DFT results

At the HSE06 + spin-orbit coupling level, p-type transport in rhombohedral calcium tungsten oxide (Ca3WO6) (No. 148) (remark: The holes are so heavy that they may hop rather than move in bands, which the calculation assumes) shows a highest power factor over relaxation time (300 K) of 16 ×10¹⁰ W/(m K² s), a highest power factor over relaxation time (600 K) of 21 ×10¹⁰ W/(m K² s) and a highest power factor over relaxation time (900 K) of 21 ×10¹⁰ W/(m K² s).
At the r2SCAN+rVV10 level, BaSrBi (P4/nmm) shows a mean Bader charge (Ba) of 1.14 e and a mean Bader charge (Bi) of -2.01 e.
At the DFT-r2SCAN level, tetragonal Ir-Au-In compound IrAuIn4 (No. 123) shows a reflectance (450 nm) of 47 %, a reflectance (550 nm) of 46 %, a reflectance (633 nm) of 64 % and a reflectance (650 nm) of 67 %.
According to DFT-r2SCAN, Fe6IrGe (P4/mmm) has a reflectance (450 nm) of 54 %, a reflectance (550 nm) of 57 %, a reflectance (633 nm) of 62 % and a reflectance (650 nm) of 62 %.